{"compound": "barium gallium oxide (Ba₃Ga₂O₆)", "space_group": "C2/c", "method": "DFT (r2SCAN)", "unit cell volume (44 atoms) [Å³]": 738.8, "volume per atom [Å³]": 16.79}
{"compound": "cubic spinel CdCr₂O₄", "method": "optB88-vdW", "unit cell volume [Å³]": 645.7, "number of atoms in the cell": 56}
{"compound": "CaRe4Si2", "space_group": "Pnnm", "method": "DFT (r2SCAN)", "unit-cell volume (14 atoms) [Å³]": 223.9, "volume per atom [Å³]": 15.99}
{"compound": "copper mercury aluminum selenide (CuHg₂AlSe₄)", "space_group": "I4̄2m", "method": "HISS", "cell volume V [Å³]": 401.3, "number of atoms in the cell": 16}
{"compound": "Lu4CoCl5", "space_group": "C2/m", "method": "r²SCAN+rVV10", "unit cell volume [Å³]": 485.4, "number of atoms in the cell": 20}
{"compound": "C2 N3 Nb2 Ti3", "space_group": "Imm2", "method": "PET-OMat-S (machine-learned potential)", "unit cell volume [Å³]": 208.8, "number of atoms in the cell": 20}
{"compound": "M'-type YTaO₄", "method": "MACE-MPA-0 (machine-learned potential)", "unit cell volume (12 atoms) [Å³]": 152.7}
{"compound": "RbIBr2", "space_group": "P63/mmc", "method": "SCAN", "unit cell volume (Z = 2) [Å³]": 431.3}
{"compound": "Fe6Ni3SiGe2", "space_group": "Imm2", "method": "DFT (PBEsol)", "cell volume (Z = 2) [Å³]": 268.5, "volume per atom [Å³]": 11.19}
{"compound": "platinum nickel silicide (PtNiSi)", "space_group": "P4/nmm", "method": "rMS-RPBEl", "unit cell volume [Å³]": 75.48, "number of atoms in the cell": 6}
{"compound": "beta-MoGe₂", "method": "DFT (PBEsol)", "unit cell volume [Å³]": 88.84, "number of formula units Z": 2}
{"compound": "indium antimonide (InSb)", "space_group": "R3̄m", "method": "r²SCAN+rVV10", "cell volume V (hexagonal axes, Z = 24) [Å³]": 1679, "volume per atom [Å³]": 34.98}
{"compound": "nickel chromium oxide (NiCr₂O₄)", "space_group": "I4₁md", "method": "DFT (r2SCAN)", "unit cell volume [Å³]": 285.0, "number of atoms in the cell": 28, "volume per atom [Å³]": 10.18}
{"compound": "Hg1 Pb5 S4 Se2", "space_group": "P6̄m2", "method": "SevenNet-0 (machine-learned potential)", "unit cell volume (Z = 1) [Å³]": 408.2}
{"compound": "CrNi₄ intermetallic", "space_group": "I4/m", "method": "DFT (r2SCAN)", "remark": "doubtful: a missing or small moment may come from starting with too little spin, or none", "conventional cell volume [Å³]": 104.9, "number of atoms in the cell": 10}
{"compound": "Nb₈Ni₃Ru intermetallic", "space_group": "C2/m", "method": "hybrid DFT (HSE06)", "cell volume [Å³]": 374.0, "number of atoms in the cell": 24}